{"compound": "half-Heusler ZrRhBi", "method": "r²SCAN", "shear modulus [GPa]": 57, "Young's modulus [GPa]": 150}
{"compound": "As2 I3 P1 Sr6", "space_group": "C2/m", "method": "r2SCAN+rVV10", "energy above hull [meV/atom]": 0.0, "cohesive energy [eV/atom]": 3.84, "density [g/cm³]": 4.30, "formation energy with spin-orbit coupling [eV/atom]": -1.691}
{"compound": "Sr2ZnSi2O7", "space_group": "P-421m", "system": "Sr vacancy", "method": "HSE", "transition level above valence band (-1/-2) [eV]": 1.00, "transition level below conduction band (-1/-2) [eV]": 4.81}
{"compound": "F5 Mn3 O1", "space_group": "C2/m", "method": "r2SCAN+U", "bulk over shear modulus": 3.05, "longitudinal sound speed [km/s]": 6.18, "transverse sound speed [km/s]": 2.95, "mean sound speed [km/s]": 3.32, "Debye temperature [K]": 429, "minimum lattice thermal conductivity [W/(m K)]": 1.3}
{"compound": "As2 Ba1 Fe1", "space_group": "Imm2", "method": "r²SCAN", "largest atomic moment [μB]": 2.96, "magnetisation [T]": 0.00, "lead of parallel spins over the best other order [meV per magnetic atom]": -318}
{"compound": "As1 Pd5 Tl1", "space_group": "P4/mmm", "method": "r²SCAN", "interband ε2 (3 eV)": 11, "interband ε2 (5 eV)": 5.5}
{"compound": "Ca1 Ge2 Mg1 Ni2", "space_group": "P-3m1", "method": "r²SCAN", "mean Bader basin volume (Ca) [Å³]": 14.3, "mean Bader basin volume (Mg) [Å³]": 5.2, "mean Bader basin volume (Ni) [Å³]": 17.2, "mean Bader basin volume (Ge) [Å³]": 24.0}
{"compound": "K4GeO4", "space_group": "P-1", "system": "(101) surface, ending in K over K and 2 O", "method": "r²SCAN", "surface energy [J/m²]": 0.33}
{"compound": "Ni2 Y1 Zn4", "space_group": "I4/mmm", "method": "SevenNet-l3i5 (machine-learned potential)", "bulk modulus [GPa]": 100}
{"compound": "Fe4 Pd1 Rh3", "space_group": "P4/mmm", "method": "r²SCAN", "field gradient Vzz (Fe) [×10²¹ V/m²]": -1.09, "field gradient's asymmetry (Fe)": 0.94, "field gradient Vzz (Pd) [×10²¹ V/m²]": 0.36, "field gradient's asymmetry (Pd)": 0.03, "quadrupole coupling size (Pd) [MHz]": 5.75, "highest NQR line (Pd) [MHz]": 1.73}
{"compound": "Ga1 Ni1 Pd1 Ti1", "space_group": "F-43m", "method": "GGA-PBEsol", "elastic constant C44 [GPa]": 73.19, "Poisson's ratio (Hill average)": 0.420}
{"compound": "(0 0 1) Cd1 Cu4 S8 Sn2 Zn1 surface", "space_group": "P-42m", "system": "outermost layer a half-occupied layer of Cu, subsurface 2 S and ZnSn, from the bulk band edges", "method": "r²SCAN", "surface ionization energy [eV]": 4.92}
{"compound": "SrV6O11", "space_group": "P63/mmc", "system": "(10-10) surface, ending in Sr (out of SrVO4) over O and, on the other side, ending in VO4 (out of SrVO4) over 4 V", "method": "r²SCAN", "mean surface energy [J/m²]": 1.59, "mean tensile surface stress averaged over directions [N/m]": 1.3}
{"compound": "Ti4CuGaN2", "space_group": "P-6m2", "system": "Au substituting for Cu, 1 in 4", "method": "r²SCAN", "lattice constant a [Å]": 2.987, "lattice constant c [Å]": 13.22, "mean distance from the doped site to its 12 nearest neighbours [Å]": 2.875, "change in volume per atom [%]": 0.991}
{"compound": "Gd1 O9 Ta3", "space_group": "P-1", "method": "r2SCAN shifted to the HSE06 gap", "refractive index at 589 nm (nearly perpendicular to the ac plane)": 2.15, "refractive index at 589 nm (at 10° from c)": 2.16, "refractive index at 589 nm (at 6° from a)": 2.17}
{"compound": "orthorhombic PtSi", "space_group": "Pnma", "system": "isolated In impurity", "method": "r²SCAN", "remark": "it replaces Si", "heat of solution at saturation [eV]": 0.26, "change of volume [Å³ per solute atom]": 6.9}
{"compound": "W3Zr on amorphous Al2O3", "method": "r2SCAN with HSE06 band edges", "remark": "a learned potential made the glass; doubtful", "hole barrier [eV]": 4.494}
{"compound": "amorphous Ge16Se50Te34", "method": "r2SCAN+rVV10", "remark": "a learned potential made the glass", "density [g/cm³]": 4.81}
{"compound": "TiCoSb(100) [F-43m]/BaSnO3(100) [Pm-3m], coincidence cell 2", "method": "r2SCAN+rVV10 with HSE06 band edges", "valence offset (film less substrate) [eV]": 2.53, "conduction offset (film less substrate) [eV]": 1.35}
{"compound": "CuScSn2S5", "space_group": "Cmc21", "method": "r²SCAN", "electron mass (along a) [m_e]": 0.78, "electron mass (along c) [m_e]": 0.92, "electron mass (along b) [m_e]": 1.3}
{"compound": "Ac1 Rb2 Se4 Y1", "space_group": "P2/m", "method": "r2SCAN+rVV10", "nearest neighbours (Y–Se) [Å]": 2.91, "nearest neighbours (Ac–Se) [Å]": 3.08, "nearest neighbours (Rb–Se) [Å]": 3.38}
{"compound": "Cs1 Hg1 Se3 Y1", "space_group": "Cmcm", "system": "300 K", "method": "r2SCAN+rVV10", "median speed (heat carriers along the worst direction) [km/s]": 1.0, "median lifetime (heat carriers along the worst direction) [ps]": 16}
{"compound": "Ba1 P10 Si7", "space_group": "P1", "system": "Ba_{i}, at the chemical potential limit most favorable to the defect", "method": "r2SCAN with HSE06 band edges", "remark": "further charges may be stable", "formation energy with Fermi level in mid gap [eV]": 3.69}
{"compound": "B12 Ca1 H12", "space_group": "C2/c", "method": "r²SCAN", "remark": "elastically unstable", "elastic constant (C44) [GPa]": 8.7, "elastic constant (C55) [GPa]": 16.9, "elastic constant (C66) [GPa]": -0.6, "elastic constant (C15) [GPa]": 0.6, "elastic constant (C25) [GPa]": -0.6, "elastic constant (C35) [GPa]": -2.1}
{"compound": "Mo5 V2", "space_group": "C2/m", "method": "r²SCAN", "elastic constant (C46) [GPa]": -1.0}
{"compound": "B2 Ba1 Be2 F2 Mg1 O6", "space_group": "P-3c1", "method": "r2SCAN shifted to the HSE06 gap", "onset of direct absorption at 1 per μm [eV]": 8.39, "calculated onset above band gap [eV]": 0.15, "onset of direct absorption at 10 per μm [eV]": 8.84, "direct absorption at 589 nm [per μm]": 0.00, "efficiency of an ideal solar cell 0.5 μm thick by direct absorption [%]": 0.0}
{"compound": "Ir1 Sc4 Te1", "space_group": "Pnma", "method": "r²SCAN", "states at the Fermi level per eV per atom of its element (Sc 3d)": 0.85, "states at the Fermi level per eV per atom of its element (Ir 5d)": 0.18, "states at the Fermi level per eV per atom of its element (Te 5s)": 0.006, "states at the Fermi level per eV per atom of its element (Te 5p)": 0.037}
{"compound": "(10-10) C3 Co1 N3 Sr3 surface", "space_group": "P6_3/m", "system": "outermost layer N, subsurface Sr, from the bulk band edges", "method": "HSE", "surface electron affinity [eV]": 0.94}
{"compound": "Mg4GeSi", "space_group": "P4/mmm", "method": "r²SCAN", "rms displacement at 298 K (Mg, c) [Å]": 0.098, "rms displacement at 298 K (Mg, perpendicular to c) [Å]": 0.098, "rms displacement at 298 K (Ge, c) [Å]": 0.082, "rms displacement at 298 K (Ge, perpendicular to c) [Å]": 0.082, "rms displacement at 298 K (Si, c) [Å]": 0.083, "rms displacement at 298 K (Si, perpendicular to c) [Å]": 0.083}
{"compound": "As1 Ga1 Ni6", "space_group": "P4/mmm", "method": "r²SCAN", "calculated band gap [eV]": 0.00}
{"compound": "La2 Mg1 Ru1", "space_group": "Cmcm", "method": "r2SCAN+rVV10", "exfoliation energy [meV/Å²]": 103.9, "exfoliation energy [meV/atom]": 382, "layer states at Fermi level [per eV per atom]": 0.63, "layer work function [eV]": 3.59, "layer thickness between outermost nuclei [Å]": 7.69}
{"compound": "(0 0 1) C2 Hf1 Ta2 surface", "space_group": "Immm", "method": "r²SCAN", "work function [eV]": 2.77}